{"compound": "RbIn2AcBr6", "space_group": "R3", "method": "r2SCAN+rVV10", "hole mass (in the ab plane) [m_e]": 2.3}
{"compound": "Hf4NiCu", "space_group": "P4/mmm, tetragonal", "method": "r2SCAN", "elastic constant (C11) [GPa]": 231, "elastic constant (C12) [GPa]": 67.3, "elastic constant (C13) [GPa]": 102, "elastic constant (C33) [GPa]": 176, "elastic constant (C44) [GPa]": 64.6, "elastic constant (C66) [GPa]": 52.3}
{"compound": "C8H22I6N2Pb", "space_group": "P21/c", "method": "HSE06", "calculated band gap [eV]": 2.80}
{"compound": "ZnMnO2", "space_group": "R-3m", "method": "r2SCAN+U", "bulk modulus [GPa]": 176}
{"compound": "GaS on BiOI", "method": "r2SCAN+rVV10 with HSE06 band edges", "remark": "this method failed a lab check: barrier for holes", "hole barrier from the lower sheet into the upper [eV]": 0.0309}
{"compound": "PdPt2F9", "space_group": "C2, monoclinic", "method": "HSE06", "calculated least direct gap [eV]": 1.11}
{"compound": "NaO2Cl", "space_group": "C2/c, monoclinic", "method": "PBEsol", "volume [Å³ per atom]": 15.0}
{"compound": "BiCoSe", "space_group": "P213, cubic", "system": "Sb replacing Se (Sb_Se)", "method": "r2SCAN with HSE06 band edges", "transition level above valence band (0/-1) [eV]": 0.01, "transition level below conduction band (0/-1) [eV]": 0.82}
{"compound": "Ca3Pd2Au", "space_group": "P4/mmm", "method": "MACE-MPA-0 (machine-learned potential)", "lowest optical phonon at the zone centre (negative if imaginary) [cm⁻¹]": 49.55}
{"compound": "K2LiGa3F12", "space_group": "R-3m, rhombohedral", "method": "r2SCAN shifted to the HSE06 gap", "onset of direct absorption at 1 per μm [eV]": 8.13, "calculated onset above band gap [eV]": 0.36, "onset of direct absorption at 10 per μm [eV]": 8.91, "direct absorption at 589 nm [per μm]": 0.00, "efficiency of an ideal solar cell 0.5 μm thick by direct absorption [%]": 0.0}
{"compound": "Ni12SiSb3", "space_group": "P4/mmm, tetragonal", "method": "r2SCAN", "shear modulus [GPa]": 75.2, "Young's modulus [GPa]": 200, "Poisson ratio": 0.33, "density [g/cm³]": 9.47, "hydrostatic bulk modulus [GPa]": 197, "universal anisotropy index": 0.10}
{"compound": "Ca3Cu2Sn4", "space_group": "C2/m, monoclinic", "method": "r2SCAN", "formation energy [eV per atom]": -0.51}
{"compound": "AgCu2TiS4", "space_group": "I-42m, tetragonal", "method": "r2SCAN", "colour CIELAB (L*)": 63, "colour CIELAB (a*)": 6, "colour CIELAB (b*)": -9, "colour CIELAB (C*)": 11}
{"compound": "Sn4CGe3", "space_group": "P3m1", "method": "r2SCAN", "volume [Å³ per atom]": 25.4}
{"compound": "ordered Mo0.5W0.5Au4", "space_group": "Cmmm, orthorhombic", "method": "r2SCAN", "volume [Å³ per atom]": 17.0}
{"compound": "Ti2TeS6", "space_group": "C2/m, monoclinic", "method": "r2SCAN and r2SCAN+rVV10", "electronic permittivity": 15.8, "ionic permittivity": 69.4, "refractive index": 3.97, "birefringence": 2.491, "reflectance below the gap": 0.357, "electronic polarisability [Å³ per formula unit]": 38.6}